{"compound": "Al7Ga6Y4", "space_group": "Im-3m, No. 229", "method": "DFT-r2SCAN", "electron–phonon coupling constant λ": 0.42, "proportion of the total e-ph coupling strength λ carried by the three lowest-lying branches [%]": 18, "superconducting Tc [K]": 0.42, "anisotropic superconducting transition temperature [K]": 0.41, "McMillan Tc [K]": 0.51, "Allen-Dynes superconducting critical temperature [K]": 0.52}
{"compound": "YNi2Ge2", "space_group": "I4/mmm", "method": "DFT-r2SCAN", "electron–phonon coupling constant λ": 0.44, "proportion of the total e-ph coupling strength λ carried by the three lowest-lying branches [%]": 50, "superconducting Tc [K]": 0.46, "anisotropic superconducting transition temperature [K]": 0.58, "McMillan Tc [K]": 0.54, "Allen-Dynes superconducting critical temperature [K]": 0.55}